Calculated properties

Q: What does r²SCAN+rVV10 give for Cs2Zn3SiAs4 (C222)?
A: The field gradient Vzz (As) is 10.4 ×10²¹ V/m², the field gradient's asymmetry (As) is 0.20, the quadrupole coupling size (As) is 78.1 MHz and the highest NQR line (As) is 39.3 MHz.

Task: estimate the r²SCAN with HSE06 band edges result for the point defect Zr_Al in YAG garnet (at (0, 0, 0), Wyckoff 16a) (remark: further charges may be stable).
Answer: unpaired electrons (charge +1) 0.00 and unpaired electrons (charge 0) 1